First-principles data

MgZr<sub>4</sub>Co<sub>2</sub>In<sub>4</sub> (space group P2/m, no. 10); r²SCAN; second-order elastic constant C<sub>46</sub> 4.9 GPa
C<sub>12</sub>H<sub>10</sub>BiI<sub>3</sub>N<sub>2</sub> (space group P-1, no. 2); r2SCAN+rVV10; volume per atom 14.9 Å³/atom
ordered Ga<sub>0.5</sub>Al<sub>0.5</sub>P<sub>0.875</sub>As<sub>0.125</sub> (space group P1, no. 1), neutral Ga vacancy defect (site 3 of 4), 32-atom supercell, referenced to the pure elements; SevenNet-0 (machine-learned potential); ΔE<sub>f</sub> 2.96 eV
La<sub>3</sub>Mg<sub>5</sub> (space group Im-3m, no. 229); r²SCAN; absorptive part of the interband relative permittivity at 0.5 eV 82; absorptive part of the interband relative permittivity at 0.75 eV 51; absorptive part of the interband relative permittivity at 1 eV 48; absorptive part of the interband relative permittivity at 1.25 eV 33; absorptive part of the interband relative permittivity at 1.5 eV 19; absorptive part of the interband relative permittivity at 2 eV 15
TiIrSi<sub>2</sub> (space group Pmc2<sub>1</sub>, no. 26); HSE; volume per atom 14.0 Å³/atom
La<sub>12</sub>Ir<sub>6</sub>In (space group Im-3, no. 204); r²SCAN; electron population outside the atomic regions per formula unit 0.66
MgGeN<sub>2</sub> (magnesium germanium nitride) (space group Cm, no. 8), Ge-on-N antisite defect, at (0.2, 0, 0.09), Wyckoff 2a; HSE (remark: further charges may be stable); (+2/+1) CTL above the VBM 0.22 eV; (+2/+1) CTL below the CBM 2.54 eV; (+1/0) CTL above the VBM 0.81 eV; (+1/0) CTL below the CBM 1.94 eV; (0/-1) CTL above the VBM 1.96 eV; (0/-1) CTL below the CBM 0.80 eV
Ag<sub>6</sub>Au<sub>5</sub>Sb (space group Immm, no. 71), 121Sb nuclear gamma resonance (NGR) spectrum; r²SCAN; δ(Sb) relative to InSb -1.98 mm/s; electric quadrupole interaction parameter eQV_zz for antimony 2.18 mm/s; principal EFG component V<sub>zz</sub> at the Sb site -4.96 ×10²¹ V/m²; Sb-site field-gradient asymmetry parameter 0.23